First-principles data

With r2SCAN, we obtain for WAl$_{3}$ (#12) (remark: metallic, and in good metals electrons carry most of the heat) a bulk over shear modulus of 1.42, a longitudinal sound speed of 6.42 km/s, a transverse sound speed of 3.87 km/s, a mean sound speed of 4.28 km/s, a Debye temperature of 517 K and a minimum lattice thermal conductivity of 1.3 W/(m K).

Calculations on ZnNiSi2O6 (C2/c) with r2SCAN+U yield a lowest optical vibration at Γ of 112 cm⁻¹.

Calculations on Mn8O13F3 (Pm) with r2SCAN+U yield an electrons per atom (filled shells, Mn 3d) of 4.8, a band centre from the valence band top (filled shells, Mn 3d) of -4.55 eV, an electrons per atom (filled shells, O 2p) of 5.0, a band centre from the valence band top (filled shells, O 2p) of -3.75 eV, an electrons per atom (filled shells, F 2p) of 5.6 and a band centre from the valence band top (filled shells, F 2p) of -5.60 eV.

With r2SCAN, we obtain for Mg$_{3}$SnO (#221) a density of 4.21 g/cm³, an energy above competing phases of 204 meV/atom, a cohesive energy of 3.39 eV/atom and a states at Fermi level of 0.08 per eV per atom.

Calculations on Cu2MoCl6 (R-3) with rev-vdW-DF2 yield a density of states within about 0.2 eV of the Fermi level of 0.486 states/eV per atom, a spin polarisation near the Fermi level of 99.99 % and a largest spin moment on one atom of 1.749 μB.

Calculations on Zn$_{2}$SnGeAs$_{4}$ (#82) with r2SCAN yield an elastic constant (C11) of 101 GPa, an elastic constant (C12) of 47.8 GPa, an elastic constant (C13) of 48.2 GPa, an elastic constant (C33) of 102 GPa, an elastic constant (C44) of 51.1 GPa and an elastic constant (C66) of 50.3 GPa.

With PBEsol, we obtain for ordered TaGe$_{0.5}$Si$_{1.5}$ (#5) a phonon-limited resistivity at 300 K of 27 μΩ cm. Experimentally, TaGe0.5Si1.5 (alloy, P6222) has a resistivity of 73 μΩ cm (298 K).

With r2SCAN, we obtain for Mg$_{3}$In$_{4}$Sn (#12) a mean Bader charge (Mg) of 1.42 e, a mean Bader charge (In) of -0.82 e and a mean Bader charge (Sn) of -0.98 e.

Calculations on orthorhombic GdVO$_{3}$ with PBEsol+U yield a highest polar longitudinal frequency of 652 cm-1.

Calculations on ordered PdGa$_{0.25}$Al$_{0.75}$ (#166) with r2SCAN yield an interband ε2 (3 eV) of 8.2 and an interband ε2 (5 eV) of 5.3.

With r2SCAN, we obtain for a (111)-oriented surface of MgSi$_{23}$ (#223) (top layer Si, then 3 Si) a work function of 5.0 eV.

With HSE06, we obtain for a (001)-oriented surface of SrCaSn(PO$_{4}$)$_{2}$ (#11) (top layer Sn, then O, from the bulk band edges) a surface electron affinity of 0.9 eV.

With PBEsol, we obtain for phosphorus at the oxygen position (PO) (3-fold site) in Bi$_{12}$SnO$_{20}$ (#197) (1 in 20) a net spin moment of the cell of 1 μB and a largest spin moment on one atom of 0.502 μB.

Calculations on olivine Mn$_{2}$GeS$_{4}$ (at 300 K) with r2SCAN yield a lattice thermal conductivity (a) of 1.6 W/(m K), a lattice thermal conductivity (b) of 2.4 W/(m K) and a lattice thermal conductivity (c) of 3.1 W/(m K).

Calculations on cadmium at the tin position (CdSn) (site 2 of 5) in Y$_{2}$Rh$_{3}$Sn$_{5}$ (#36) (5% Cd) with rev-vdW-DF2 yield a density of states within about 0.4 eV of the Fermi level of 0.465 states/eV per atom.

Calculations on a (10-10)-oriented surface of WCr$_{2}$ (#194) (12.4 Å film) with HSE06 yield a density of states within about 0.2 eV of the Fermi level of 0.615 states/eV per atom.

With r2SCAN, we obtain for gadolinium oxyhydride (GdHO) (#216) an energy above hull of 0.0 meV/atom, a cohesive energy of 5.47 eV/atom and a density of 7.49 g/cm³.

Calculations on Mg$_{4}$Bi (#87) with r2SCAN yield a resistivity times mean free path along worst axis of 14.5 ×10⁻¹⁶ Ω m².

With r2SCAN+rVV10, we obtain for Ag(111) on In2O3(110) (bixbyite structure) a spacing of 2.20 Å.

Calculations on germanium at the arsenic position (GeAs) in diarsenic pentoxide (As$_{2}$O$_{5}$) (#92) (site 4a at 0.1 0.1 0) with r2SCAN with HSE06 band edges yield a zero phonon line (electron capture at charge 0) of 2.16 eV, a relaxation energy (electron capture at charge 0) of 1.30 eV, a mean phonon energy (electron capture at charge 0) of 64 meV, a lower bound on the Huang Rhys factor (electron capture at charge 0) of 20.4, a classical barrier to nonradiative capture (electron capture at charge 0) of 0.14 eV and an emission peak if radiative (electron capture at charge 0) of 0.86 eV.

Calculations on NbMnGe (#189) with r2SCAN yield a highest mode slope of 3.0 cm-1/GPa, a highest mode Gruneisen parameter of 1.50, a least Gruneisen parameter of modes from 50 cm-1 of 0.8 and a bulk modulus of 152 GPa.

Calculations on Pd$_{3}$AgZn$_{12}$ (#123) with r2SCAN yield a plasma frequency of 8.17 eV, a rms Fermi velocity of 11.8 ×10⁵ m/s, a resistivity times mean free path of 9.00 ×10⁻¹⁶ Ω m², a lowest plasma frequency of 8.00 eV, a highest plasma frequency of 8.25 eV and a resistivity times mean free path along best axis of 8.79 ×10⁻¹⁶ Ω m².

Calculations on Ta$_{2}$V$_{3}$Ru (#166) with r2SCAN yield a states at the Fermi level of 0.69 per eV per atom.

With SG4, we obtain for Pb$_{3}$Zn$_{4}$Se$_{7}$ (#8) (remark: doubtful: it includes the strain energy of another functional's geometry) an energy of formation of -0.4 eV/atom.